DFT results

HSE06 predicts that Nd6WO12 (R-3) (remark: 4f levels left out) has a computed min. direct gap of 4.46 eV, a computed Eg^SOC of 4.28 eV and a computed lowest direct bandgap including spin-orbit interaction of 4.33 eV.

r2SCAN+rVV10 with HSE06 band edges predicts that Sm substituting for Zn in MgZnTe2 (I-42d) (in the growth limit that most favours this defect) (remark: further charges may be stable) has an energy of defect formation with the Fermi level at the gap centre of 1.57 eV.

r²SCAN predicts that Mo2NiP3 (C2/m) has a C46 of -26.3 GPa.

r2SCAN+rVV10 gives I4/mmm In(101) on P63/mmc MoS2(0001) a minimum interfacial distance of 3.01 angstrom and an interface dipole potential of -0.754 eV.

the study of doping limits (r2SCAN+rVV10, against HSE06's band edges) gives Ge4As2Te7 (R-3m) a p-type doping limit relative to the valence band maximum of -0.18 eV.

PBEsol predicts that AuCu5 (P-62m) has an atomic volume of 12.4 Å3/atom.

BEEF-vdW predicts that Cs2TaBr6 (Fm-3m) (remark: without LO-TO splitting) has a maximum zone-center phonon frequency (no LO-TO splitting) of 194 cm^-1.

r²SCAN predicts that MnCo2CuInSi (P4mm) has a maximum atomic magnetic moment μ_max of 3.49 μ_B, a μ0M of 0.00 T, a Fermi-level spin polarization magnitude of 0.00 % and a FM stabilisation energy against the most favourable competing order of -12 meV per magnetic atom.

r2SCAN+U gives SrYFe2O6 (Pmn21) a Sr 4d projected DOS at the Fermi level (states/eV per Sr atom) of 0.010, an Y 4d projected DOS at the Fermi level (states/eV per Y atom) of 0.013, a Fe 3d projected DOS at the Fermi level (states/eV per Fe atom) of 0.27 and an O 2p projected DOS at the Fermi level (states/eV per O atom) of 0.24.

r2SCAN+rVV10 with HSE06 band edges predicts that the 2D heterostructure GeH/antimonene (remark: this method failed a lab check: barrier for holes) has a band offset VBM(antimonene) − VBM(GeH) of 0.246 eV.

r²SCAN predicts that beta-MoNi4 (absolute temperature 600 K) has an upper cut-off frequency enclosing 50% of the integrated spectral thermal conductivity κ(ω) of 142 cm^-1 and an upper cut-off frequency enclosing 90% of the integrated spectral thermal conductivity κ(ω) of 211 cm^-1.

r²SCAN predicts that a (001) slab of IrAl4Ge (I4_1/amd) (terminated by a half-occupied layer of IrGe over 4 Al) has a perpendicular relaxation of the outermost germanium atoms away from the slab's central plane of 0.22 angstrom and a perpendicular relaxation of the outermost iridium atoms away from the slab's central plane of -0.17 angstrom.

r2SCAN+U gives BiNiO(AsO4) (P-1) a G of 40.9 GPa, a Young's modulus (Y) of 104 GPa, a Poisson ratio (ν) of 0.27, a theoretical density of 6.71 g/cm^3, a bulk modulus of elasticity of 73.1 GPa and a Ranganathan–Ostoja-Starzewski anisotropy index of 1.3.

r²SCAN predicts that Ca2Ni3AgAs4 (P-4m2) (remark: metallic, and in good metals electrons carry most of the heat) has a bulk-to-shear modulus ratio of 2.66, a longitudinal acoustic velocity of 4.84 km/s, a speed of sound (transverse waves) of 2.42 km/s, a Debye sound velocity vD of 2.72 km/s, a θD of 313 K and a minimal lattice thermal conductivity (k_min) of 0.81 W/mK.

r2SCAN+U gives GaIrV2O8 (Cm) an atomic volume of 10.1 Å3/atom.

r²SCAN gives Zn2GaAl3 (P63/mmc) a bulk modulus of 85 GPa.

r²SCAN predicts that the (10-10) surface of Ca3AuAl3Si2 (P-62m) (ending in Ca over Si) has an E_surf of 1.10 J/m2.

r2SCAN with HSE06 band edges predicts that Ga on a BP(110) substrate (remark: this method failed a lab check: a barrier's change between two contacts on one III–V crystal; this method failed a lab check: a barrier's change between two nitrides or other such compounds on Si or Ge) has an n-SBH of 1.46 eV and a p-SBH of 0.49 eV.

HSE06+D3 predicts that InGaAsP (R3m) has a formation energy per atom of -0.31 eV per atom.

PBEsol predicts that Cu substituting for Hf in OII-HfO2 (with 25% copper) has a net μ_spin per cell of 1 μ_B and a largest local spin magnetic moment μ_spin of 0.370 μ_B.

r2SCAN+rVV10 predicts that WOCl4 (I4) has a minimum tungsten–oxygen bond distance d_min of 1.73 angstrom and a minimum tungsten–chlorine bond distance d_min of 2.29 angstrom.

r2SCAN+U gives Cd2Ga3CrO8 (R-3m) a computed band-gap energy of 2.04 eV.

HSE06+D3 predicts that Be2SbI (I-42d) has a formation energy per atom of 0.02 eV per atom.

r2SCAN+rVV10 gives Au2SnBi (Pmmn) a formation energy per atom of -0.07 eV per atom.

r²SCAN predicts that CaAuGa (Pnma) has a C11 of 104 GPa, a C12 of 36.4 GPa, a C13 of 47.7 GPa, a C22 of 140 GPa, a C23 of 66.2 GPa and a C33 of 112 GPa.

r²SCAN gives Ba2NiPd3Sn4 (P-4m2) a theoretical density of 7.78 g/cm^3.

In the lab, Ti2TlC (P63/mmc) shows a density of 8.63 g/cm³ (theoretical density from lattice parameters). r²SCAN predicts that Ti2TlC (P6_3/mmc) has a G of 96.4 GPa, a Young's modulus (Y) of 234 GPa, a Poisson ratio (ν) of 0.21, a theoretical density of 8.49 g/cm^3, a bulk modulus of elasticity of 134 GPa and a Ranganathan–Ostoja-Starzewski anisotropy index of 0.18.

r²SCAN predicts that MgTiPdAu (F-43m) has an average Mg Bader charge of 1.60 e, an average Ti Bader charge of 1.51 e, an average Pd Bader charge of -1.35 e and an average Au Bader charge of -1.76 e.

r2SCAN disordered spins gives MAB phase Mn2AlB2 (transition: Néel) a Néel temperature in the mean-field approximation from disordered local moments of 1088 K.

r²SCAN predicts that LaCo6Si4 (P-6m2) has an electronic density of states at the Fermi level N(EF) of 0.39 per eV per atom.

HSE06 predicts that Mn4FeRu3Ni4Ga4 (P-43m) (remark: doubtful) has an atomic volume of 13.3 Å3/atom.

r²SCAN predicts that Nb2Zn2Al (Cmmm) has an imaginary dielectric function ε2 (interband only) at 0.5 eV of 49, an imaginary dielectric function ε2 (interband only) at 0.75 eV of 38, an imaginary dielectric function ε2 (interband only) at 1 eV of 28, an imaginary dielectric function ε2 (interband only) at 1.25 eV of 28, an imaginary dielectric function ε2 (interband only) at 1.5 eV of 27 and an imaginary dielectric function ε2 (interband only) at 2 eV of 23.